Calculated properties

Crystal & Symmetry & Theory & Result & measured \\
\hline
CrAl & P4/nmm & r²SCAN & energy above hull 138 meV/atom; cohesive energy 3.63 eV/atom; states at Fermi level 0.36 per eV per atom; unenhanced Sommerfeld coefficient 1.72 mJ/(mol K²); density 4.82 g/cm³ & - \\
NiAl$_{12}$ & No. 204 & r²SCAN & energy above hull 85 meV/atom; cohesive energy 3.71 eV/atom; states at Fermi level 0.43 per eV per atom; unenhanced Sommerfeld coefficient 13.1 mJ/(mol K²); density 3.08 g/cm³ & - \\
CaCu5-type SrPt$_5$ & - & r²SCAN & energy above hull 0.0 meV/atom; cohesive energy 5.63 eV/atom; states at Fermi level 0.50 per eV per atom; unenhanced Sommerfeld coefficient 7.08 mJ/(mol K²); density 15.75 g/cm³; formation energy with spin-orbit coupling -0.573 eV/atom & density 16.14 g/cm³ (Cu5Ca type) \\
LaNiZn2Al & Imm2 & r²SCAN & energy above hull 112 meV/atom; cohesive energy 3.42 eV/atom; states at Fermi level 0.75 per eV per atom; unenhanced Sommerfeld coefficient 8.85 mJ/(mol K²); density 6.37 g/cm³ & - \\
KZr$_2$F$_8$ & No. 12 & r²SCAN & energy above hull 25 meV/atom; cohesive energy 5.55 eV/atom; states at Fermi level 0.26 per eV per atom; unenhanced Sommerfeld coefficient 6.7 mJ/(mol K²); density 4.48 g/cm³ & - \\
GaCmI & P-3m1 & r2SCAN+rVV10 & energy above hull 0.0 meV/atom; cohesive energy 3.98 eV/atom; states at Fermi level 0.07 per eV per atom; unenhanced Sommerfeld coefficient 0.19 ×10⁻⁴ k_B/K per atom; density 8.27 g/cm³; net moment 0.00 μB per formula unit & - \\
CsZnFe$_2$Cl$_8$ & No. 12 & r2SCAN+U+rVV10 & energy above hull 101 meV/atom; states at Fermi level 0.64 per eV per atom; unenhanced Sommerfeld coefficient 18.0 mJ/(mol K²); density 3.00 g/cm³ & - \\
MnAu$_4$ & No. 71 & r²SCAN & energy above hull 16 meV/atom; cohesive energy 3.57 eV/atom; states at Fermi level 0.26 per eV per atom; unenhanced Sommerfeld coefficient 3.05 mJ/(mol K²); density 16.27 g/cm³; formation energy with spin-orbit coupling -0.188 eV/atom & MnAu4 (ordered tetragonal, I4/m): density 16.7 g/cm³ \\
Sc$_2$In$_3$ & No. 83 & r²SCAN & energy above hull 19 meV/atom; cohesive energy 3.53 eV/atom; states at Fermi level 0.66 per eV per atom; unenhanced Sommerfeld coefficient 7.85 mJ/(mol K²); density 6.39 g/cm³ & - \\
Mg$_2$Zr$_4$Ti & No. 65 & r²SCAN & energy above hull 95 meV/atom; cohesive energy 4.33 eV/atom; states at Fermi level 0.86 per eV per atom; unenhanced Sommerfeld coefficient 14.14 mJ/(mol K²); density 4.78 g/cm³ & - \\
YScSn & No. 139 & r²SCAN & energy above hull 0.0 meV/atom; cohesive energy 4.56 eV/atom; states at Fermi level 0.62 per eV per atom; unenhanced Sommerfeld coefficient 4.41 mJ/(mol K²); density 5.25 g/cm³; formation energy with spin-orbit coupling -0.763 eV/atom & - \\
CaAuInGa & No. 36 & r²SCAN & energy above hull 22 meV/atom; cohesive energy 3.30 eV/atom; states at Fermi level 0.26 per eV per atom; unenhanced Sommerfeld coefficient 2.48 mJ/(mol K²); density 8.10 g/cm³; formation energy with spin-orbit coupling -0.633 eV/atom & - \\
MnZn$_3$Ga & No. 15 & r²SCAN & energy above hull 75 meV/atom; cohesive energy 2.12 eV/atom; states at Fermi level 0.37 per eV per atom; unenhanced Sommerfeld coefficient 4.35 mJ/(mol K²); density 7.35 g/cm³ & - \\
SrMnSi & P4/nmm & r²SCAN & energy above hull 0.0 meV/atom; cohesive energy 3.69 eV/atom; states at Fermi level 0.03 per eV per atom; unenhanced Sommerfeld coefficient 0.21 mJ/(mol K²); density 4.03 g/cm³ & - \\
CrV2Te6 & C2/m & r2SCAN+rVV10 & energy above hull 86 meV/atom; cohesive energy 3.59 eV/atom; states at Fermi level 0.47 per eV per atom; unenhanced Sommerfeld coefficient 10.08 mJ/(mol K²); density 6.52 g/cm³; formation energy with spin-orbit coupling -0.406 eV/atom & - \\
Sc$_6$Zn$_2$In & No. 71 & r²SCAN & energy above hull 58 meV/atom; cohesive energy 3.58 eV/atom; states at Fermi level 0.74 per eV per atom; unenhanced Sommerfeld coefficient 15.75 mJ/(mol K²); density 4.31 g/cm³ & - \\